Simulation summary

compound & symmetry & method & electronic density of states at the Fermi level N(E$_F$) [per eV per atom] \\
\hline
SrPdP & P$\bar{6}$m2 & r2SCAN & 0.40 \\